First-principles data

compound	space group	method	result
cubic Cl6 Cs3 Tl1	Fm-3m, #225	GGA-PBEsol	cell volume (Z = 4) 1518 Å³; volume per atom 37.94 Å³
orthorhombic Ca1 Cr1 O1 S1	Cmc21, #36	GGA-PBEsol	cell volume V (Z = 4) 261.2 Å³; volume per atom 16.33 Å³
VWB4	Immm	PET-OMat-S (machine-learned potential)	volume of the conventional unit cell (Z = 2) 100.8 Å³
CuMnO2	P-1	GGA-PBEsol	unit cell volume 44.67 Å³; number of atoms in the cell 4; volume per atom 11.17 Å³
TiVPd2Si4	P4/mmm	HSE	conventional cell volume (8 atoms) 108.4 Å³
trigonal Ag1 Cs2 F6 Ga1	P-3m1, #164	LDA	unit cell volume (Z = 1) 186.5 Å³
wurtzite InSb	P63mc, #186	GGA-PBEsol	unit cell volume 138.6 Å³; number of formula units Z 2
orthorhombic Rh1 Sc1 Si2	Cmcm, #63	r²SCAN	unit cell volume 241.1 Å³; number of atoms in the cell 16
trigonal C7 Nb8 Zr3	P-3m1, #164	r²SCAN	cell volume 247.9 Å³; number of atoms in the cell 18
NaLiTa2O6	Cmmm	MACE-MPA-0 (machine-learned potential)	unit cell volume 239.3 Å³; number of formula units Z 2
orthorhombic ordered Hf0.5Zr0.5MoO4	C222, #21	GGA-PBEsol	volume of the conventional unit cell 320.6 Å³; number of atoms in the cell 24; volume per atom 13.36 Å³
HfSn3Zr4N2	Fmmm	MACE-MPA-0 (machine-learned potential)	volume of the unit cell (40 atoms) 801.6 Å³
orthorhombic C2 Ni1 Y1	Amm2, #38	revTPSS	cell volume V (Z = 2) 95.84 Å³
hexagonal N6 Nb2 Zr3	P63/mmc, #194	HSE	unit cell volume (44 atoms) 521.0 Å³
orthorhombic Nb1 O8 Ru3	Cmmm, #65	GGA-PBE	volume of the conventional unit cell (24 atoms) 264.0 Å³
cinnabar HgTe	-	GGA-PBEsol	unit cell volume 179.0 Å³; number of formula units Z 3
trigonal Ca2 Dy1 S3	P-3m1, #164	r²SCAN	cell volume V (Z = 1) 137.0 Å³
trigonal Ge3 N4	P31c, #159	r2SCAN+rVV10	unit cell volume 345.2 Å³; number of atoms in the cell 28
triclinic Cd1 H3 I3 S1	P1, #1	r2SCAN+D3(BJ)	unit cell volume 232.5 Å³; number of formula units Z 1; volume per atom 29.06 Å³
cubic Mo1 V3	Fm-3m, #225	r²SCAN	unit cell volume (16 atoms) 221.5 Å³
trigonal Co2 La1 Sn2 Zr1	P-3m1, #164	HSE	unit cell volume 125.0 Å³; number of atoms in the cell 6
C15 TaCo2	-	BLYP	unit cell volume 315.4 Å³; number of atoms in the cell 24
tetragonal Bi1 Ga1 Ge2	I-42d, #122	N12	unit cell volume (16 atoms) 442.3 Å³
hexagonal Ca2 Sn1	P63/mmc, #194	PET-MAD-S 1.6 (machine-learned potential)	volume of the conventional unit cell 179.3 Å³; number of atoms in the cell 6